DFT results

Calculations on AuSn4 in which Pt and Al respectively replace 1 of 4 Au and 6 of 16 Sn atoms with r2SCAN (remark: it fails the test of stability) yield a volume change on forming from the elements of 0.733 %, a heat of formation of -0.148 eV/atom and an energy above competing phases of 0.17 eV/atom.